Simulation summary

[PBE] SnIrGd in P-62m: unit cell volume = 196.1 Å³, number of atoms in the cell = 9
[r²SCAN] TaScBe₂O₆ in R-3: unit cell volume (hexagonal axes, 30 atoms) = 300.3 Å³, volume per atom = 10.01 Å³
[MACE-MPA-0 (machine-learned potential)] Cu₅Nb in F-43m: unit cell volume (Z = 4) = 315.3 Å³, volume per atom = 13.14 Å³
[PBEsol] HfBa₂OS₃ in Immm: unit cell volume = 327.5 Å³, number of formula units Z = 2
[PBE] PbSe in P4/nmm: unit cell volume (4 atoms) = 116.3 Å³, volume per atom = 29.08 Å³
[r²SCAN] TbPt3Ge4 in R-3m: unit cell volume (hexagonal axes) = 897.6 Å³, number of atoms in the cell = 48
[r²SCAN] Al₂Co in Fm-3m: unit cell volume (Z = 4) = 176.4 Å³
[HSE06] Al₂GaZn₂ in P-3m1: unit cell volume = 90.70 Å³, number of formula units Z = 1
[vdW-DF3-opt2] ScCuSrSe₃ in Cmcm: unit cell volume = 533.3 Å³, number of formula units Z = 4
[BEEF-vdW] GaNi₄Ta in F-43m: unit cell volume (24 atoms) = 303.2 Å³
[PBEsol] PdB in P4/nmm: unit cell volume = 43.52 Å³, number of atoms in the cell = 4, volume per atom = 10.88 Å³
[PBE] TiLa₂SnO₆ in R-3: unit cell volume (hexagonal axes) = 445.4 Å³, number of formula units Z = 3, volume per atom = 14.85 Å³